Cr2Ir (Fd-3m) | r2SCAN meta-GGA | elongation ratio of the Wulff shape: 1 | flatness of the minimum-surface-energy crystal shape: 1 | fraction of the Wulff shape covered by the predominant {hkl} family: 49 % | surface energy weighted by Wulff facet area fractions: 3.271 J/m² | formation energy of a 5 nm nanoparticle: 0.350 eV/atom | sphericity Ψ of the equilibrium particle shape: 0.98
PdAl3 (P2_1/m) | r2SCAN meta-GGA | elongation ratio of the Wulff shape: 1.04 | flatness of the minimum-surface-energy crystal shape: 1.192 | fraction of the Wulff shape covered by the predominant {hkl} family: 16 % | surface energy weighted by Wulff facet area fractions: 1.08 J/m² | formation energy of a 5 nm nanoparticle: -0.326 eV/atom | sphericity Ψ of the equilibrium particle shape: 0.95
Fe2Ir (Cmcm) | r2SCAN meta-GGA | elongation ratio of the Wulff shape: 1.03 | flatness of the minimum-surface-energy crystal shape: 1.08 | fraction of the Wulff shape covered by the predominant {hkl} family: 32 % | surface energy weighted by Wulff facet area fractions: 2.487 J/m² | formation energy of a 5 nm nanoparticle: 0.098 eV/atom | sphericity Ψ of the equilibrium particle shape: 0.96
Zr4AlC3 (P6_3/mmc) | r2SCAN meta-GGA | elongation ratio of the Wulff shape: 1.08 | flatness of the minimum-surface-energy crystal shape: 1 | fraction of the Wulff shape covered by the predominant {hkl} family: 57 % | surface energy weighted by Wulff facet area fractions: 2.02 J/m² | formation energy of a 5 nm nanoparticle: -0.638 eV/atom | sphericity Ψ of the equilibrium particle shape: 0.91
Ru2FeSi (Fm-3m) | r2SCAN meta-GGA | elongation ratio of the Wulff shape: 1 | flatness of the minimum-surface-energy crystal shape: 1 | surface energy weighted by Wulff facet area fractions: 2.58 J/m² | formation energy of a 5 nm nanoparticle: -0.197 eV/atom | sphericity Ψ of the equilibrium particle shape: 0.94
Ba2CuWO6 (I4/mmm) | r2SCAN meta-GGA | elongation ratio of the Wulff shape: 1 | flatness of the minimum-surface-energy crystal shape: 1.06 | fraction of the Wulff shape covered by the predominant {hkl} family: 58 % | surface energy weighted by Wulff facet area fractions: 0.856 J/m² | formation energy of a 5 nm nanoparticle: -2.408 eV/atom | sphericity Ψ of the equilibrium particle shape: 0.91
ZrNi4P2 (P42/mnm) | r2SCAN meta-GGA | elongation ratio of the Wulff shape: 1 | flatness of the minimum-surface-energy crystal shape: 1.05 | surface energy weighted by Wulff facet area fractions: 1.92 J/m² | formation energy of a 5 nm nanoparticle: -0.664 eV/atom | sphericity Ψ of the equilibrium particle shape: 0.95 | relative area of the {001} form in the equilibrium morphology: 4.2 %
Ni3Ir (Pnma) | r2SCAN meta-GGA | elongation ratio of the Wulff shape: 1.01 | flatness of the minimum-surface-energy crystal shape: 1 | fraction of the Wulff shape covered by the predominant {hkl} family: 22 % | surface energy weighted by Wulff facet area fractions: 2.40 J/m² | formation energy of a 5 nm nanoparticle: 0.226 eV/atom | sphericity Ψ of the equilibrium particle shape: 0.95
Y2Co3Ga9 (Cmcm) | r2SCAN meta-GGA | elongation ratio of the Wulff shape: 1.06 | flatness of the minimum-surface-energy crystal shape: 1.01 | fraction of the Wulff shape covered by the predominant {hkl} family: 19 % | surface energy weighted by Wulff facet area fractions: 1.418 J/m² | formation energy of a 5 nm nanoparticle: -0.286 eV/atom | sphericity Ψ of the equilibrium particle shape: 0.96
Sc3MgIr4 (R-3m) | r2SCAN meta-GGA | elongation ratio of the Wulff shape: 1.01 | flatness of the minimum-surface-energy crystal shape: 1 | surface energy weighted by Wulff facet area fractions: 2.21 J/m² | formation energy of a 5 nm nanoparticle: -0.684 eV/atom | sphericity Ψ of the equilibrium particle shape: 0.96